{"compound": "Co2SbTe3", "space_group": "Pm", "method": "DFT-r2SCAN", "net moment [μB per atom]": 0.17}
{"compound": "La2Cu4AgSn3", "space_group": "P-4m2", "method": "DFT-r2SCAN", "states at Fermi level with spin-orbit coupling [per eV per atom]": 0.37}
{"compound": "trigonal PrCrTeO6", "space_group": "P-31c", "method": "r2SCAN+U", "free path beyond which half of the heat is carried at 300 K by the Boltzmann equation in r2SCAN+U [nm]": 22.6, "share of the heat-carrying phonons' scattering that is by four-phonon collisions at 300 K by the Boltzmann equation in r2SCAN+U [%]": 4.3}
{"compound": "tetragonal Mg5Ir2AgIn2", "space_group": "P4/mbm", "method": "DFT-r2SCAN", "electrons per atom (filled shells, In 5p)": 2.9, "band centre from the Fermi level (filled shells, In 5p) [eV]": -3.06}